Q: What does PBE+D3(BJ) give for Cu3Au-type NaPb3?
A: The wavenumber of the lowest-lying optical phonon at the Brillouin zone centre (negative if imaginary) is 52.09 cm⁻¹.

Q: What does GGA-PBEsol give for Ru5Ir [R32, rhombohedral]?
A: The wavenumber of the lowest-lying optical phonon at the Brillouin zone centre (negative if imaginary) is 160.6 cm⁻¹, the e-ph resistivity at 300 K (I ∥ ab) is 7.974 micro-ohm cm, the c-axis ρe-ph at 300 K is 6.108 micro-ohm cm, the λe-ph is 0.417 and the average distance an electron travels between collisions at 300 K is 8.423 nm.

Task: estimate the PET-OMAD-S (machine-learned potential) result for GaBP2 [R3m, rhombohedral].
Answer: wavenumber of the lowest-lying optical phonon at the Brillouin zone centre (negative if imaginary) 113.8 cm⁻¹

Q: What does PET-MAD-S 1.6 (machine-learned potential) give for magnesium germanium nitride (MgGeN2) [P3m1, trigonal]?
A: The wavenumber of the lowest-lying optical phonon at the Brillouin zone centre (negative if imaginary) is 171.6 cm⁻¹, the mean phonon thermal conductivity κph at a temperature of 300 K is 54.84 W m⁻¹ K⁻¹, the in-plane (⊥ c) lattice thermal conductivity at 300 K is 60.32 W m⁻¹ K⁻¹, the κL,c(300 K) is 43.86 W m⁻¹ K⁻¹ and the orientation-averaged phonon thermal conductivity at 300 K for isotopically pure material is 61.64 W m⁻¹ K⁻¹.

Q: What does PET-MAD-S 1.6 (machine-learned potential) give for platinum diantimonide (PtSb2) [Pa-3, cubic] (on the lattice of AuSb2)?
A: The wavenumber of the lowest-lying optical phonon at the Brillouin zone centre (negative if imaginary) is 68.81 cm⁻¹.

Q: What does GGA-PBEsol give for TiTa2VC4 [P4/mmm]?
A: The wavenumber of the lowest-lying optical phonon at the Brillouin zone centre (negative if imaginary) is 152.1 cm⁻¹.

Q: What does GGA-PBEsol give for wurtzite cadmium selenide [P6_3mc, hexagonal] (-0.8% biaxial strain in the (0001) plane)?
A: The wavenumber of the lowest-lying optical phonon at the Brillouin zone centre (negative if imaginary) is 30.42 cm⁻¹.

Task: estimate the PET-OMat-S (machine-learned potential) result for NiCuSn [P3m1, trigonal].
Answer: wavenumber of the lowest-lying optical phonon at the Brillouin zone centre (negative if imaginary) 88.40 cm⁻¹

Q: What does CHGNet 0.3.0 (machine-learned potential) give for Ge2STe [Pm] (+3% shear strain between [001] and [010])?
A: The wavenumber of the lowest-lying optical phonon at the Brillouin zone centre (negative if imaginary) is 33.02 cm⁻¹.

Task: estimate the PET-MAD-S 1.6 (machine-learned potential) result for Ti2RuAl [P3m1].
Answer: wavenumber of the lowest-lying optical phonon at the Brillouin zone centre (negative if imaginary) 107.0 cm⁻¹

Q: What does GGA-PBEsol give for B1 lithium chloride (+3.6% biaxial strain in the (001) plane)?
A: The wavenumber of the lowest-lying optical phonon at the Brillouin zone centre (negative if imaginary) is 125.4 cm⁻¹.

Q: What does GGA-PBEsol give for hcp cadmium?
A: The wavenumber of the lowest-lying optical phonon at the Brillouin zone centre (negative if imaginary) is 41.54 cm⁻¹.

Q: What does DFT-LDA give for TaMoC2 [P-3m1]?
A: The wavenumber of the lowest-lying optical phonon at the Brillouin zone centre (negative if imaginary) is 142.6 cm⁻¹.

Q: What does MACE-MPA-0 (machine-learned potential) give for MoSi2-type Ti2Pd [I4/mmm, tetragonal] (-1.5% biaxial strain in the (001) plane)?
A: The wavenumber of the lowest-lying optical phonon at the Brillouin zone centre (negative if imaginary) is 150.2 cm⁻¹.

Q: What does GGA-PBEsol give for TiMoAlC [P6_3mc, hexagonal]?
A: The wavenumber of the lowest-lying optical phonon at the Brillouin zone centre (negative if imaginary) is 88.17 cm⁻¹, the e-ph resistivity at 300 K (I ∥ ab) is 18.32 micro-ohm cm, the c-axis ρe-ph at 300 K is 64.08 micro-ohm cm, the λe-ph is 0.301 and the average distance an electron travels between collisions at 300 K is 6.883 nm.

Task: estimate the GGA-PBE result for delta′-niobium nitride (+1% biaxial strain in the (0001) plane).
Answer: wavenumber of the lowest-lying optical phonon at the Brillouin zone centre (negative if imaginary) 158.5 cm⁻¹